{"compound": "Cd2InNaSe4", "space_group": "#121", "method": "LDA", "volume of the unit cell [Å³]": 450.5, "number of formula units Z": 2}
{"compound": "Cu3InZr4", "space_group": "#123", "method": "r2SCAN", "volume of the unit cell (Z = 1) [Å³]": 146.6, "volume per atom [Å³]": 18.33}
{"compound": "MoNbSi", "space_group": "#156", "method": "PBEsol", "volume of the unit cell [Å³]": 48.41, "number of atoms in the cell": 3}
{"compound": "In2N3Sc", "space_group": "#71", "method": "PBEsol", "volume of the unit cell [Å³]": 145.5, "number of formula units Z": 2}
{"compound": "InLi2Rh", "space_group": "#216", "method": "HISS", "volume of the unit cell (16 atoms) [Å³]": 244.0, "volume per atom [Å³]": 15.25}
{"compound": "Cu4PdSn", "space_group": "#216", "method": "vdW-DF-cx", "volume of the unit cell [Å³]": 326.8, "number of atoms in the cell": 24}
{"compound": "FeMn2O8Pb2", "space_group": "#11", "method": "PBE+U", "volume of the unit cell (26 atoms) [Å³]": 398.8}
{"compound": "Ag4Mg3Ti", "space_group": "#123", "method": "r2SCAN", "volume of the unit cell (8 atoms) [Å³]": 142.4}
{"compound": "Ge2Se3", "space_group": "R-3", "method": "r2SCAN+rVV10", "volume of the unit cell (hexagonal axes) [Å³]": 691.6, "number of formula units Z": 6}
{"compound": "S6Sc3Y", "space_group": "#8", "method": "r2SCAN+D3(BJ)", "volume of the unit cell [Å³]": 446.5, "number of formula units Z": 2}
{"compound": "strontium aluminum tantalate", "space_group": "#123", "method": "PBEsol", "volume of the unit cell (10 atoms) [Å³]": 120.1}
{"compound": "CrMnO8P2", "space_group": "#11", "method": "PBE+U", "volume of the unit cell [Å³]": 279.4, "number of formula units Z": 2}
{"compound": "AlN2Sc", "space_group": "#123", "method": "PBE", "volume of the unit cell [Å³]": 40.82, "number of formula units Z": 1}
{"compound": "CdN2", "space_group": "#139", "method": "LDA", "volume of the unit cell (6 atoms) [Å³]": 193.8}
{"compound": "BrCaFHg3", "space_group": "#129", "method": "r2SCAN", "volume of the unit cell [Å³]": 301.0, "number of formula units Z": 2}
{"compound": "BaO3Zn2", "space_group": "#65", "method": "PET-OMat-S (machine-learned potential)", "volume of the unit cell [Å³]": 197.7, "number of formula units Z": 2}
{"compound": "ZnSeSC2O6F6", "space_group": "R3", "method": "r2SCAN+D3(BJ)", "volume of the unit cell (hexagonal axes) [Å³]": 677.5, "number of atoms in the cell": 51}
{"compound": "InNZr2", "space_group": "#194", "method": "LDA", "volume of the unit cell (8 atoms) [Å³]": 133.2}
{"compound": "AuO16P3Y4", "space_group": "#1", "method": "r2SCAN", "volume of the unit cell [Å³]": 285.6, "number of atoms in the cell": 24}
{"compound": "AlCd2Cr3S8", "space_group": "#166", "method": "PBE", "volume of the unit cell (hexagonal axes) [Å³]": 824.8, "number of atoms in the cell": 42, "volume per atom [Å³]": 19.64}
{"compound": "F3IPdRb2", "space_group": "#38", "method": "r2SCAN", "volume of the unit cell (14 atoms) [Å³]": 330.0}
{"compound": "Cd4OTe3", "space_group": "#121", "method": "r2SCAN+rVV10", "volume of the unit cell (Z = 2) [Å³]": 459.2}
{"compound": "CaMg2NSb", "space_group": "P4/mmm", "method": "MS2", "volume of the unit cell [Å³]": 92.11, "number of formula units Z": 1}
{"compound": "CsLa2Te3", "space_group": "P-6m2", "method": "BEEF-vdW", "volume of the unit cell [Å³]": 251.6, "number of atoms in the cell": 6, "volume per atom [Å³]": 41.94}
{"compound": "Cl6Sn2Zn", "space_group": "#15", "method": "r2SCAN", "volume of the unit cell (36 atoms) [Å³]": 1018}
{"compound": "TiPd3Zn2", "space_group": "P4/mmm", "method": "PBEsol", "volume of the unit cell (Z = 1) [Å³]": 84.81}
{"compound": "RuIr", "space_group": "R-3m", "method": "PET-OMat-S (machine-learned potential)", "volume of the unit cell (hexagonal axes) [Å³]": 169.8, "number of atoms in the cell": 12, "volume per atom [Å³]": 14.15}
{"compound": "Ba7MnTa16O48", "space_group": "P-31m", "method": "r2SCANh", "volume of the unit cell (72 atoms) [Å³]": 1092}
{"compound": "O8PbSnSr4", "space_group": "#12", "method": "SevenNet-0 (machine-learned potential)", "volume of the unit cell (28 atoms) [Å³]": 450.0, "volume per atom [Å³]": 16.07}
{"compound": "La3N3O4Ti2", "space_group": "#119", "method": "r2SCAN", "volume of the unit cell (24 atoms) [Å³]": 319.7}
{"compound": "Li7I8", "space_group": "Cm", "method": "r2SCAN+D4", "volume of the unit cell [Å³]": 1727, "number of formula units Z": 4, "volume per atom [Å³]": 28.79}
{"compound": "C3H20N4Se10", "space_group": "#42", "method": "HSE06+D3", "volume of the unit cell (148 atoms) [Å³]": 2363, "volume per atom [Å³]": 15.96}